First-principles data

According to r²SCAN, CaRhGe (P4/nmm) has an energy above hull (E_hull) of 13 meV atom⁻¹, an energy of cohesion of 4.62 eV atom⁻¹, an electronic density of states at the Fermi level N(E_F) of 0.48 per eV per atom, a band value of the electronic specific heat coefficient of 3.42 mJ/(mol K²) and a ρ_calc of 5.91 g/cm3.
At the a learned potential, harmonic, on a structure that the potential relaxed and DFT didn't level, Y2Mo3O12 (R-3c) shows an upper edge divided by lower edge of the lowest-frequency gap in the phonon spectrum computed with a machine-learning force field (1 without a gap) of 2.16, an E_ZP (ML potential) of 68.7 meV atom⁻¹ and a vibrational entropy at 298 K by a learned potential of 423 J/(mol K).
At the r2SCAN+rVV10 level, Cs2PbAs2S6 (P-3m1) shows an energy above hull (E_hull) of 68 meV atom⁻¹, an energy of cohesion of 3.33 eV atom⁻¹, an electronic density of states at the Fermi level N(E_F) of 0.03 per eV per atom, a band value of the electronic specific heat coefficient of 0.8 mJ/(mol K²), a ρ_calc of 4.18 g/cm3 and a SOC-corrected formation energy of -0.656 eV atom⁻¹.
According to r²SCAN, TiTaRhPt (I-4m2) has an energy above hull (E_hull) of 107 meV atom⁻¹, an energy of cohesion of 6.61 eV atom⁻¹, an electronic density of states at the Fermi level N(E_F) of 0.62 per eV per atom, a band value of the electronic specific heat coefficient of 5.84 mJ/(mol K²), a ρ_calc of 14.1 g/cm3 and a SOC-corrected formation energy of -0.674 eV atom⁻¹.